Within r²SCAN, Cu2GdO2Te2Y (P4mm, No. 99) is found to have an electron DOS mass m_de of 4.4 m_e, a N_C (300 K) of 2.3e+20 cm⁻³, an energy separation to the next conduction band of the same spin of 0.00 eV, a m_h* of 0.54 m_e, a hole density-of-states effective mass of 2.9 m_e and a N_V (300 K) of 1.2e+20 cm⁻³.
Hf2N2O (P1, No. 1) was studied in r²SCAN, where its electron DOS mass m_de equals 0.72 m_e, its N_C (300 K) equals 1.5e+19 cm⁻³, its E_CB2 − E_CB1 equals 0.47 eV, its m_h* equals 1.4 m_e, its hole density-of-states effective mass equals 1.9 m_e and its N_V (300 K) equals 6.5e+19 cm⁻³.